CoNi7 (Fm-3m) by HSE => unit cell volume 350.5 Å³, number of atoms in the cell 32
WCu₂Te₄ (I4̄2m, No. 121) by r²SCAN => unit cell volume 410.2 Å³, number of atoms in the cell 14
Sc2N (I41/amd) by BEEF-vdW => unit cell volume (Z = 4) 192.9 Å³
MnMoV₃Ti₃ (R3̄, No. 148) by HSE => unit cell volume (hexagonal axes) 692.9 Å³, number of formula units Z 6